First-principles data

tetragonal intermetallic YZr2Rh3 (#123)
functional: SCAN
volume of the conventional unit cell (Z = 1): 110.4 Å³
volume per atom: 18.41 Å³

C16H8S3 (P212121)
functional: rVV10
remark: doubtful: the cell isn't fully relaxed
volume of the conventional unit cell: 1191 Å³
number of formula units Z: 4
volume per atom: 11.02 Å³

trigonal potassium palladium selenide K4Pd3Se2 (#164)
functional: r2SCAN meta-GGA
volume of the conventional unit cell (9 atoms): 237.1 Å³

M'-LuTaO4 (P2/c)
functional: DFT (PBEsol)
volume of the conventional unit cell: 141.6 Å³
number of formula units Z: 2

tetragonal indium gallium phosphide In2GaP3 (#119)
functional: SevenNet-0 (machine-learned potential)
volume of the conventional unit cell: 293.2 Å³
number of atoms in the cell: 12

monoclinic MgSbS2I (#12)
functional: r2SCAN+rVV10
volume of the conventional unit cell (Z = 4): 502.8 Å³

rhombohedral strontium bismuth hafnium oxide SrBi2HfO6 (#146)
functional: SevenNet-l3i5 (machine-learned potential)
volume of the conventional unit cell (hexagonal axes, Z = 3): 482.8 Å³

Mg2GaWO(OH)5Se2 (Pm)
functional: r2SCAN+rVV10
volume of the conventional unit cell: 363.1 Å³
number of atoms in the cell: 34
volume per atom: 10.68 Å³

orthorhombic intermetallic BaHgIn (#44)
functional: r2SCAN meta-GGA
volume of the conventional unit cell: 387.6 Å³
number of atoms in the cell: 12

orthorhombic manganese cobalt silicide Mn5Co6Si (#71)
functional: DFT (PBEsol)
volume of the conventional unit cell (Z = 2): 263.2 Å³

In2Ga6AsPBi6 (Imm2)
functional: DFT (PBEsol)
volume of the conventional unit cell: 970.1 Å³
number of formula units Z: 2

pyrite-type PtSb2 (#205)
functional: vdW-DF2
volume of the conventional unit cell: 316.6 Å³
number of formula units Z: 4

orthorhombic copper molybdenum oxide CuMoO4 (#63)
functional: r2SCAN meta-GGA
volume of the conventional unit cell (Z = 4): 306.2 Å³

orthorhombic CuInGe2P4 (#31)
functional: r2SCAN+rVV10
volume of the conventional unit cell: 326.2 Å³
number of formula units Z: 2

Ca2Ru2O7 (Fd-3m)
functional: r2SCAN+rVV10
volume of the conventional unit cell (88 atoms): 1051 Å³

monoclinic titanium palladium cobalt silicide TiPd2CoSi4 (#6)
functional: r2SCAN meta-GGA
volume of the conventional unit cell: 111.2 Å³
number of atoms in the cell: 8

trigonal B5C2N5 (#156)
functional: r2SCAN meta-GGA
volume of the conventional unit cell (12 atoms): 70.32 Å³
volume per atom: 5.860 Å³

monoclinic sodium zinc oxide Na2Zn2O3 (#14)
functional: r2SCAN meta-GGA
volume of the conventional unit cell: 177.7 Å³
number of formula units Z: 2
volume per atom: 12.69 Å³

cubic intermetallic SrMnIn3 (#221)
functional: DFT (PBEsol)
volume of the conventional unit cell: 128.8 Å³
number of formula units Z: 1
volume per atom: 25.76 Å³

rhombohedral intermetallic Ti2Nb3Fe (#166)
functional: HSE06 hybrid DFT
volume of the conventional unit cell (hexagonal axes): 302.3 Å³
number of atoms in the cell: 18

HfTaNi2Ge4 (P4mm)
functional: DFT (PBEsol)
volume of the conventional unit cell (Z = 1): 119.8 Å³
volume per atom: 14.97 Å³

cubic intermetallic ZrNi4Ga (#216)
functional: r2SCAN meta-GGA
volume of the conventional unit cell (24 atoms): 304.8 Å³

trigonal cesium sodium cadmium telluride CsNaCdTe2 (#156)
functional: HSEsol
volume of the conventional unit cell (5 atoms): 185.0 Å³

orthorhombic strontium manganese oxide Sr4Mn3O10 (#64)
functional: r2SCAN+U
volume of the conventional unit cell: 856.1 Å³
number of atoms in the cell: 68

trigonal GeBi4Te7 (#164)
functional: GFN1-xTB (tight binding)
volume of the conventional unit cell (12 atoms): 346.3 Å³
volume per atom: 28.85 Å³

orthorhombic sodium lithium gold sulfide Na2Li3AuS3 (#39)
functional: r2SCAN meta-GGA
volume of the conventional unit cell: 654.8 Å³
number of formula units Z: 4

cubic lanthanum cobalt arsenide La6Co6As17 (#217)
functional: DFT (PBE)
volume of the conventional unit cell: 1208 Å³
number of formula units Z: 2

Li2OsSi (R-3m)
functional: r2SCAN meta-GGA
volume of the conventional unit cell (hexagonal axes, 24 atoms): 333.6 Å³

4H-SiC (P63mc)
functional: DFT (PBE)
volume of the conventional unit cell (Z = 4): 83.76 Å³

orthorhombic molybdenum copper sulfide MoCu3S4 (#44)
functional: SevenNet-0 (machine-learned potential)
volume of the conventional unit cell (Z = 4): 634.7 Å³

tetragonal Pb4Rh2Au2CN (#139)
functional: HSE06 hybrid DFT
volume of the conventional unit cell: 416.4 Å³
number of formula units Z: 2
volume per atom: 20.82 Å³

tetragonal intermetallic YMgRh4Al2 (#123)
functional: r2SCAN meta-GGA
volume of the conventional unit cell: 121.2 Å³
number of atoms in the cell: 8